Computed values

Crystal & Space group & Case & Method & Remark & Result \\
\hline
Ba2RhCuZn6 & Fm-3m & - & r²SCAN & - & real part of the dielectric function at 633 nm 6.2; imaginary part of the relative permittivity at 633 nm 15 \\
Ruddlesden-Popper Ba$_2$ZrO$_4$ & No. 139 & +2% [001] uniaxial strain & HSE & - & mean transverse normal strain -0.463 % \\
orthorhombic PaMnH$_5$ & No. 71 & - & r²SCAN & - & Mn–H nearest-neighbor distance 1.61 Å; Pa–H nearest-neighbor distance 2.24 Å \\
tetragonal Li$_2$MgSiS$_4$ & No. 82 & (001) plane strained biaxially by +2% & r²SCAN & - & V/N 20.4 Å³/atom \\
tetragonal Ba$_3$Mn$_2$S$_6$ & No. 139 & temp. 300 K & r²SCAN+rVV10 & - & 50% thermal conductivity accumulation frequency 52 cm^-1; 90% thermal conductivity accumulation frequency 201 cm^-1 \\
monoclinic CuAuSe$_4$ & No. 11 & - & r²SCAN + spin-orbit coupling & The undoped crystal's own electrons and holes change the coefficient by 10 μV/K or more up to 10¹⁹ per cm³ at 300 K, up to 10²⁰ at 600 K and up to 10²⁰ at 900 K, and the second set's often at heavier doping and lower temperature too. Those values, of which some even have their sign reversed, hang on the gap, and on giving electrons and holes the same relaxation time. r2SCAN usually makes a gap too narrow. HSE06 gives these bands a gap of 0.52 eV & thermopower of the undoped material at 300 K assuming DOS-proportional scattering -149 μV/K; thermopower of the undoped material at 600 K assuming DOS-proportional scattering -108 μV/K; thermopower of the undoped material at 900 K assuming DOS-proportional scattering -92 μV/K \\
orthorhombic-I HfO2 & Pbca & interstitial Li, in the growth that favours it most & r²SCAN with HSE06 band edges & - & defect formation energy E^f for a mid-gap Fermi level 0.18 eV \\
NaSc3(H2PO3)6(HPO3)2 & P-1 & - & r²SCAN & - & V/N 11.5 Å³/atom \\